DFT results

Calculations on CaNb2Pt2 (I4/mmm) with PBEsol+DMFT yield a γ_el of 11.820 mJ/(mol K²). Calculations on Ge1 O4 Ti1 (No. 13) with PET-OMAD-S (machine-learned potential) yield a lowest zone-centre optic mode frequency (negative when imaginary) of 159.9 cm^-1, an α_V/3 (300 K) of 6.186 ×10⁻⁶ K⁻¹, a heat-capacity-weighted average of the mode Grüneisen parameters at 300 K of 1.358, a C_P(T = 300 K) of 109.68 J/(mol K) and a third-law entropy at 298.15 K of 89.82 J/(mol K).